Simulation summary

RbCeCu2F8 (I422) by r²SCAN+U -> n(Cu 3d) per atom summed over filled states 9.2, VBM-referenced center of mass of the occupied Cu 3d partial DOS -3.20 eV, n(F 2p) per atom summed over filled states 5.6, VBM-referenced center of mass of the occupied F 2p partial DOS -5.19 eV
BP (R-3m) by r2SCAN -> n(B 2p) per atom summed over filled states 2.7, VBM-referenced center of mass of the occupied B 2p partial DOS -5.20 eV, n(P 3p) per atom summed over filled states 3.2, VBM-referenced center of mass of the occupied P 3p partial DOS -5.47 eV
Ba3Pd (Pnma) by r2SCAN -> n(Ba 5p) per atom summed over filled states 6.0, barium 5p band centre (filled states only, Fermi level at zero) -14.49 eV, n(Pd 4d) per atom summed over filled states 9.7, palladium 4d band centre (filled states only, Fermi level at zero) -2.76 eV
YFeF5 (C2/c) by r²SCAN+U -> n(Y 4d) per atom summed over filled states 0.9, VBM-referenced center of mass of the occupied Y 4d partial DOS -5.77 eV, n(Fe 3d) per atom summed over filled states 6.1, VBM-referenced center of mass of the occupied Fe 3d partial DOS -3.18 eV, n(F 2p) per atom summed over filled states 5.6, VBM-referenced center of mass of the occupied F 2p partial DOS -5.18 eV
MnPt5 (P4/mmm) by r2SCAN -> n(Mn 3d) per atom summed over filled states 5.5, manganese 3d band centre (filled states only, Fermi level at zero) -3.16 eV, n(Pt 5d) per atom summed over filled states 9.0, platinum 5d band centre (filled states only, Fermi level at zero) -3.37 eV
SrRh6GeSb3 (P-6m2) by r2SCAN -> n(Rh 4d) per atom summed over filled states 8.5, rhodium 4d band centre (filled states only, Fermi level at zero) -2.62 eV, n(Ge 4s) per atom summed over filled states 1.4, germanium 4s band centre (filled states only, Fermi level at zero) -9.62 eV, n(Ge 4p) per atom summed over filled states 2.7, germanium 4p band centre (filled states only, Fermi level at zero) -4.38 eV
MgCu (R-3m) by r2SCAN -> n(Cu 3d) per atom summed over filled states 9.8, copper 3d band centre (filled states only, Fermi level at zero) -3.10 eV
Zr3Pd2PtIn3 (P-62m) by r2SCAN -> n(In 5s) per atom summed over filled states 1.1, indium 5s band centre (filled states only, Fermi level at zero) -6.38 eV, n(In 5p) per atom summed over filled states 2.4, indium 5p band centre (filled states only, Fermi level at zero) -2.95 eV
C16H10F10KNO (P-1) by r²SCAN+rVV10 -> n(K 3p) per atom summed over filled states 6.0, VBM-referenced center of mass of the occupied K 3p partial DOS -13.30 eV, n(C 2p) per atom summed over filled states 2.4, VBM-referenced center of mass of the occupied C 2p partial DOS -6.23 eV, n(O 2p) per atom summed over filled states 4.5, VBM-referenced center of mass of the occupied O 2p partial DOS -4.59 eV
C12H9F6N4P (P21) by r²SCAN+rVV10 -> n(N 2p) per atom summed over filled states 3.3, VBM-referenced center of mass of the occupied N 2p partial DOS -3.75 eV, n(F 2p) per atom summed over filled states 5.6, VBM-referenced center of mass of the occupied F 2p partial DOS -4.10 eV
Bi2Cr3O8 (P63mc) by r²SCAN+U -> n(O 2p) per atom summed over filled states 5.0, oxygen 2p band centre (filled states only, Fermi level at zero) -3.59 eV
BiPdIrO6 (P42nm) by r2SCAN -> n(Bi 6s) per atom summed over filled states 1.4, bismuth 6s band centre (filled states only, Fermi level at zero) -9.20 eV, n(Bi 6p) per atom summed over filled states 1.1, bismuth 6p band centre (filled states only, Fermi level at zero) -5.63 eV, n(Pd 4d) per atom summed over filled states 8.1, palladium 4d band centre (filled states only, Fermi level at zero) -3.89 eV
Ba2PtAu3In4 (P-4m2) by r2SCAN -> n(Ba 5p) per atom summed over filled states 6.0, barium 5p band centre (filled states only, Fermi level at zero) -13.79 eV, n(Pt 5d) per atom summed over filled states 9.2, platinum 5d band centre (filled states only, Fermi level at zero) -2.80 eV, n(Au 5d) per atom summed over filled states 9.6, gold 5d band centre (filled states only, Fermi level at zero) -4.76 eV
Ru3Pt (P-6m2) by r2SCAN -> n(Ru 4d) per atom summed over filled states 7.1, ruthenium 4d band centre (filled states only, Fermi level at zero) -3.33 eV, n(Pt 5d) per atom summed over filled states 8.8, platinum 5d band centre (filled states only, Fermi level at zero) -4.00 eV
BaZnAlF7 (P21/c) by r2SCAN -> n(Ba 5p) per atom summed over filled states 5.9, VBM-referenced center of mass of the occupied Ba 5p partial DOS -9.05 eV, n(Zn 3d) per atom summed over filled states 10, VBM-referenced center of mass of the occupied Zn 3d partial DOS -2.56 eV, n(Al 3p) per atom summed over filled states 0.5, VBM-referenced center of mass of the occupied Al 3p partial DOS -3.80 eV
Ag2NiRhF8 (P2/m) by r²SCAN+U -> n(Ag 4d) per atom summed over filled states 9.7, silver 4d band centre (filled states only, Fermi level at zero) -1.82 eV, n(Ni 3d) per atom summed over filled states 8.1, nickel 3d band centre (filled states only, Fermi level at zero) -3.13 eV, n(Rh 4d) per atom summed over filled states 7.0, rhodium 4d band centre (filled states only, Fermi level at zero) -2.36 eV